First-principles data

Au2Ge2U [I4/mmm]
functional: PBEsol
remark: not the ground state
magnetic moment per formula unit: 2.73 μB

BiIrTe [R3]
functional: rev-vdW-DF2
total magnetization per formula unit: 0.00 Bohr magnetons

I3KV [P6_3/mmc]
functional: HSE06
remark: not the ground state
magnetic moment: 3.0 μB/formula unit

CaGe2IrMn [I-4m2]
functional: v2-sregTM
remark: other calculations of this phase find no net moment
total magnetization: 2.69 μB per formula unit

Ca6H12Mo [R-3]
functional: r2SCAN+rVV10
magnetic moment per formula unit: 0.00 μB

BeMg4O25Si10 [Cc]
functional: r2SCAN
net moment per formula unit: 0.00 μB

O7P2V [P2_1]
functional: r2SCAN+U
net moment per formula unit: 1.0 μB

GeTe6Ti [C2/m]
functional: r2SCAN+rVV10
total magnetic moment: 0.00 μB/formula unit